Simulation summary

1. 4H-SiC, pair made of a gallium atom occupying a silicon lattice site and a sulfur atom occupying a carbon lattice site: r2SCAN meta-GGA lowest energy found relative to the nearest pair (charge +1, 3.61 Å apart) 0.54 eV